Calculations on Ag2AlBO4 [I-4] with phonons at Γ and the response to a field (r2SCAN) yield a low-frequency dielectric constant used as input to AMSET of 10.1 and an effective polar optical phonon energy ħω_po of 51 meV.